DFT results

Zr₂VRu₅B₂ (space group P4/mbm, no. 127) by r2SCAN → ⟨q_Bader⟩(Zr) 1.70 e, ⟨q_Bader⟩(V) 1.11 e, ⟨q_Bader⟩(Ru) -0.75 e, ⟨q_Bader⟩(B) -0.38 e
Rb₃TaH₈ (space group C2/c, no. 15) by r2SCAN → ⟨q_Bader⟩(Rb) 0.82 e, ⟨q_Bader⟩(Ta) 2.07 e, ⟨q_Bader⟩(H) -0.56 e
Sr₃IrZn₃ (space group C2/m, no. 12) by r2SCAN → ⟨q_Bader⟩(Sr) 1.27 e, ⟨q_Bader⟩(Ir) -1.69 e, ⟨q_Bader⟩(Zn) -0.71 e
Ca2Mg5Si8O22(OH)2 (space group C2/m) by r2SCAN → ⟨q_Bader⟩(Ca) 1.64 e, ⟨q_Bader⟩(Mg) 1.77 e, ⟨q_Bader⟩(H) 0.57 e, ⟨q_Bader⟩(Si) 3.33 e, ⟨q_Bader⟩(O) -1.66 e
cubic ETO by r2SCAN → ⟨q_Bader⟩(Eu) 1.73 e, ⟨q_Bader⟩(Ti) 2.28 e, ⟨q_Bader⟩(O) -1.34 e
ZrFe₅B₂ (space group Immm, no. 71) by r2SCAN → ⟨q_Bader⟩(Zr) 1.67 e, ⟨q_Bader⟩(Fe) 0.07 e, ⟨q_Bader⟩(B) -1.02 e
Ba₂CaWN₄ (space group Pmmn, no. 59) by r2SCAN → ⟨q_Bader⟩(Ba) 1.42 e, ⟨q_Bader⟩(Ca) 1.47 e, ⟨q_Bader⟩(W) 2.32 e, ⟨q_Bader⟩(N) -1.66 e
La₂CoRhO₆ (space group C2/m, no. 12) by r2SCAN+U → ⟨q_Bader⟩(La) 2.15 e, ⟨q_Bader⟩(Co) 1.46 e, ⟨q_Bader⟩(Rh) 1.55 e, ⟨q_Bader⟩(O) -1.22 e